Simulation summary

formula, space group, functional, remark, result
LuRb2CsF6, No. 86, r2SCAN, -, magnetic moment per formula unit 0.00 μB
K3DyAs2S8, C2/c, HSE06+D3, 4f moments left out, magnetic moment 0.00 μB per formula unit
LiGe2N3, No. 12, r2SCAN, -, total magnetic moment per formula unit 0.00 μB
CuAuAl2S4, I-42m, HSE06, -, magnetic moment 0.00 μB per formula unit
L21 Co2TiGe, -, MS1, -, net moment m per formula unit 2.0 μB
Hg3Na5, No. 55, PBE, -, net magnetic moment 0.00 μB per formula unit
FeCoKO4, No. 9, r2SCAN, -, total magnetic moment 0.00 μB per formula unit
Heusler NbCo2Al, Fm-3m, WC, -, magnetic moment 2.00 μB/formula unit
Nb2Tm4O11, No. 2, PBE, 4f moments left out, total spin moment 0.00 μB per formula unit
Ir2Nb9N8, R3m, LDA, -, magnetic moment 0.00 μB per formula unit
PtRb2P2, No. 63, r2SCAN+rVV10, -, total spin moment 0.00 μB per formula unit
TiAmNaO4, No. 11, r2SCAN, -, net magnetic moment 6.00 μB/formula unit
Tm15H4O15F11, No. 156, r2SCAN, 4f moments left out, magnetic moment 0.00 μB/formula unit
TaTi4N5, No. 12, r2SCAN, -, magnetic moment 0.00 μB/formula unit
InSbS3, Pnma, HSEsol, -, net magnetic moment 0.00 μB per formula unit
InBiBa2Se5, No. 36, r2SCAN, -, magnetic moment per formula unit 0.00 μB